Simulation summary

Calculations on SmNi2P2 (Fmmm, #69) (ε_biax = +2% in the (001) plane) with PBEsol+DMFT yield a Sommerfeld constant of 4.515 mJ/(mol K²).

Calculations on Ca$_2$RhSn$_8$ (P4/mmm) with r²SCAN yield an E_above_hull of 68 meV per atom, a cohesive energy of 3.59 eV/atom, a total density of states (TDOS) at E$_F$ of 0.25 per eV per atom, a γ$_{band}$ of 6.6 mJ/(mol K²), a density ρ of 6.81 g/cm³ and a formation enthalpy with spin-orbit coupling of -0.341 eV/atom.

With r²SCAN+rVV10, we obtain for SrLa$_5$Se$_6$ (C2/m) an E_above_hull of 22 meV per atom, a cohesive energy of 5.55 eV/atom, a total density of states (TDOS) at E$_F$ of 0.51 per eV per atom, a γ$_{band}$ of 14.5 mJ/(mol K²) and a density ρ of 6.13 g/cm³.

With r²SCAN, we obtain for TaRh4Pt2 (P1) an E_above_hull of 34 meV per atom, a cohesive energy of 6.28 eV/atom, a total density of states (TDOS) at E$_F$ of 0.86 per eV per atom, a γ$_{band}$ of 14.21 mJ/(mol K²), a density ρ of 15.94 g/cm³ and a formation enthalpy with spin-orbit coupling of -0.407 eV/atom.

Calculations on Ag$_2$ScZr$_2$S$_6$ (P-31m) with r²SCAN yield an E_above_hull of 78 meV per atom, a cohesive energy of 4.98 eV/atom, a total density of states (TDOS) at E$_F$ of 0.35 per eV per atom, a γ$_{band}$ of 9.0 mJ/(mol K²) and a density ρ of 4.64 g/cm³.

Calculations on SrScRuO6 (P312) with r²SCAN yield a 50 K vibrational entropy of 19.8 J/(mol K), a 100 K vibrational entropy of 59.4 J/(mol K), a 200 K vibrational entropy of 135.0 J/(mol K), a 298 K vibrational entropy of 198.9 J/(mol K), a 600 K vibrational entropy of 335.7 J/(mol K) and a 1000 K vibrational entropy of 445.5 J/(mol K).

With PBEsol+DMFT, we obtain for TiTa2Ge2 (P4/mbm) (+6.75% shear strain between [001] and [100]) a Sommerfeld constant of 3.915 mJ/(mol K²).

Calculations on zircon-type HfSiO$_4$ (element: O) with r²SCAN+rVV10, harmonic, at constant volume yield a C$_V$(298 K) from r2SCAN harmonic phonons of 99.0 J/(mol K).

Calculations on CuTe$_2$ (Pnnm) with r²SCAN+rVV10 yield an E_above_hull of 24 meV per atom, a cohesive energy of 3.07 eV/atom, a total density of states (TDOS) at E$_F$ of 0.50 per eV per atom, a γ$_{band}$ of 3.54 mJ/(mol K²), a density ρ of 7.18 g/cm³ and a formation enthalpy with spin-orbit coupling of -0.021 eV/atom.

Calculations on CuAl2-type Zr$_2$Ni (under uniaxial strain of +0.75% in the [110] direction) with PBEsol+DMFT yield a Sommerfeld constant of 8.262 mJ/(mol K²). In experiments on unstrained Zr2Ni (CuAl2 type, I4/mcm), the Sommerfeld coefficient is 14.55 mJ/(mol K²).

With r²SCAN, we obtain for ZrMnCoP2 (I-4m2) an E_above_hull of 168 meV per atom, a cohesive energy of 4.92 eV/atom, a total density of states (TDOS) at E$_F$ of 0.48 per eV per atom, a γ$_{band}$ of 5.65 mJ/(mol K²) and a density ρ of 6.94 g/cm³.

Calculations on Y$_2$Cu$_4$InGe$_3$ (P-4m2) with r²SCAN yield an E_above_hull of 41 meV per atom, a cohesive energy of 4.27 eV/atom, a total density of states (TDOS) at E$_F$ of 0.29 per eV per atom, a γ$_{band}$ of 6.8 mJ/(mol K²) and a density ρ of 7.28 g/cm³.

Calculations on CrAl$_5$ (P6$_3$22) with PET-OMAD-S (machine-learned potential) yield a wavenumber of the lowest-lying optical phonon at the Brillouin zone centre (negative if imaginary) of 146.0 cm⁻¹, a coefficient of linear expansion at 300 K averaged over the three principal axes of 12.22 ×10⁻⁶ K⁻¹, a basal-plane linear expansion coefficient α$_⊥$ at 300 K of 9.664 ×10⁻⁶ K⁻¹, a linear thermal expansion coefficient parallel to the c axis at 300 K of 17.32 ×10⁻⁶ K⁻¹, a Gruneisen gamma at 300 K of 1.486 and a C$_p$ at 300 K of 133.86 J/(mol K).

Calculations on Ru5Rh7 (Cmmm) with r²SCAN yield an E_above_hull of 37 meV per atom, a cohesive energy of 5.77 eV/atom, a total density of states (TDOS) at E$_F$ of 0.91 per eV per atom, a γ$_{band}$ of 25.6 mJ/(mol K²) and a density ρ of 12.45 g/cm³.

With GGA-PBEsol, we obtain for SnPbSi$_2$O$_8$ (C2/m) a wavenumber of the lowest-lying optical phonon at the Brillouin zone centre (negative if imaginary) of 91.63 cm⁻¹, a coefficient of linear expansion at 300 K averaged over the three principal axes of 5.248 ×10⁻⁶ K⁻¹, a Gruneisen gamma at 300 K of 1.216, a C$_p$ at 300 K of 212.9 J/(mol K) and a S(298.15 K) of 189.0 J/(mol K).

Calculations on Ti$_6$GaO (R-3) with PBEsol+DMFT yield a Sommerfeld constant of 21.016 mJ/(mol K²).

Calculations on Ba$_2$AuZn$_6$Al (C2/m) with r²SCAN yield an E_above_hull of 103 meV per atom, a cohesive energy of 2.27 eV/atom, a total density of states (TDOS) at E$_F$ of 0.41 per eV per atom, a γ$_{band}$ of 9.7 mJ/(mol K²), a density ρ of 6.44 g/cm³ and a formation enthalpy with spin-orbit coupling of -0.288 eV/atom.

Calculations on CdS$_2$O$_7$ (P2$_1$/c) with r²SCAN yield a 50 K vibrational entropy of 25 J/(mol K), a 100 K vibrational entropy of 67 J/(mol K), a 200 K vibrational entropy of 139 J/(mol K), a 298 K vibrational entropy of 196 J/(mol K), a 600 K vibrational entropy of 328 J/(mol K) and a 1000 K vibrational entropy of 442 J/(mol K).

With r²SCAN, we obtain for CaCo$_2$N$_2$ (I4/mcm) an E_above_hull of 129 meV per atom, a cohesive energy of 4.52 eV/atom, a total density of states (TDOS) at E$_F$ of 0.18 per eV per atom, a γ$_{band}$ of 2.15 mJ/(mol K²) and a density ρ of 4.51 g/cm³.

Calculations on Mg$_3$Ta$_2$Al$_{18}$ (Fd-3m) with r²SCAN yield an E_above_hull of 0.0 meV per atom, a cohesive energy of 3.86 eV/atom, a total density of states (TDOS) at E$_F$ of 0.33 per eV per atom, a γ$_{band}$ of 17.9 mJ/(mol K²), a density ρ of 3.83 g/cm³ and a formation enthalpy with spin-orbit coupling of -0.135 eV/atom.

With r²SCAN, we obtain for SnPbSi$_6$ (P-42m) a wavenumber of the lowest-lying optical phonon at the Brillouin zone centre (negative if imaginary) of 63.66 cm⁻¹, a coefficient of linear expansion at 300 K averaged over the three principal axes of 3.762 ×10⁻⁶ K⁻¹, a Gruneisen gamma at 300 K of 0.563, a C$_p$ at 300 K of 171.12 J/(mol K) and a S(298.15 K) of 209.20 J/(mol K).

With harmonic phonons (r²SCAN, with PBEsol+U's Born charges), we obtain for Li$_3$Ni$_7$TiO$_{11}$ (P1) a r2SCAN ratio of the top to the bottom of the first phonon gap (1 if gapless) of 1.06, a ZPVE (r²SCAN) of 63.6 meV per atom, a lattice vibrational entropy (r2SCAN, T = 298 K) of 383 J/(mol K), a C$_V$(298 K) from r2SCAN harmonic phonons of 433 J/(mol K) and a harmonic vibrational heat capacity per unit volume at 298 K calculated with r2SCAN of 3.73 MJ/(m³·K).

With r²SCAN, we obtain for Sc$_3$MgIn (Cmcm) an E_above_hull of 19 meV per atom, a cohesive energy of 3.53 eV/atom, a total density of states (TDOS) at E$_F$ of 0.66 per eV per atom, a γ$_{band}$ of 7.75 mJ/(mol K²) and a density ρ of 3.95 g/cm³.

Calculations on Na$_3$In$_2$ (P4$_1$32) with r²SCAN, harmonic, at constant volume yield a C$_V$(298 K) from r2SCAN harmonic phonons of 122.0 J/(mol K).

With r²SCAN+rVV10, we obtain for amorphous Sn61Zn39 oxide (remark: a learned potential made the glass) a vibrational entropy at 300 K of 2.51 k_B per atom and a zero-point energy of 65.2 meV per atom.

With r²SCAN, we obtain for RhInSn (I4/mmm) an E_above_hull of 48 meV per atom, a cohesive energy of 4.12 eV/atom, a total density of states (TDOS) at E$_F$ of 0.53 per eV per atom, a γ$_{band}$ of 3.72 mJ/(mol K²), a density ρ of 8.82 g/cm³ and a formation enthalpy with spin-orbit coupling of -0.414 eV/atom.

Calculations on Ag2ZrTeO6 (R-3) with harmonic phonons in HSE06 (as a correction to r²SCAN's) yield a vibrational contribution to the entropy at T = 298 K at the HSE06 level of 239 J/(mol K), a heat capacity at 298 K in the harmonic approximation (HSE06) of 199 J/(mol K), an ω$_{upper}$/ω$_{lower}$ of the lowest phonon gap (HSE06, 1 if none) of 1.03, a HSE06 highest zone-center phonon frequency without the non-analytical correction of 844 cm⁻¹, a wavenumber of the largest imaginary mode at the HSE06 level (written as negative, 0 if absent) of 0 cm⁻¹ and a lowest HSE06 optical phonon frequency at Γ (negative if imaginary) of 73 cm⁻¹.

Calculations on PtInSn (F-43m) with PET-OMAD-S (machine-learned potential) yield a coefficient of linear expansion at 300 K averaged over the three principal axes of 14.60 ×10⁻⁶ K⁻¹, a Gruneisen gamma at 300 K of 2.298, a C$_p$ at 300 K of 75.12 J/(mol K) and a S(298.15 K) of 129.18 J/(mol K).

With r²SCAN, we obtain for Zr5Sb3As (P63/mcm) an E_above_hull of 23 meV per atom, a cohesive energy of 5.27 eV/atom, a total density of states (TDOS) at E$_F$ of 0.64 per eV per atom, a γ$_{band}$ of 13.59 mJ/(mol K²), a density ρ of 7.76 g/cm³ and a formation enthalpy with spin-orbit coupling of -0.941 eV/atom.

With r²SCAN with the coupling to phonons, we obtain for CaF2-type CoSi$_2$ (spin-orbit: if heavy) a Sommerfeld constant from r2SCAN with any spin-orbit coupling correction included of 3.15 mJ/(mol K²). When CoSi2 (Fm-3m) is measured, the Sommerfeld coefficient is 3.69 mJ/(mol K²) (low-temperature specific heat).

With r²SCAN, we obtain for HfTiPd2 (P4/mmm) an E_above_hull of 85 meV per atom, a cohesive energy of 5.38 eV/atom, a total density of states (TDOS) at E$_F$ of 0.68 per eV per atom, a γ$_{band}$ of 6.40 mJ/(mol K²), a density ρ of 10.93 g/cm³ and a formation enthalpy with spin-orbit coupling of -0.570 eV/atom.

With r²SCAN, we obtain for Mg$_2$NiPd (P4/mmm) an E_above_hull of 44 meV per atom, a cohesive energy of 3.44 eV/atom, a total density of states (TDOS) at E$_F$ of 0.34 per eV per atom, a γ$_{band}$ of 3.16 mJ/(mol K²) and a density ρ of 6.02 g/cm³.